r2SCAN run on LuNi2SiH [Cmcm] finished: bare conduction-electron plasma energy Ep = 4.00 eV, minimum unscreened plasma energy over polarizations = 3.00 eV, lowest-energy plasmon = 17.64 eV, total solar absorptance of an opaque surface = 52 %, T_vis of a 10 nm film = 31 %, width of the hyperbolic region = 0.00 eV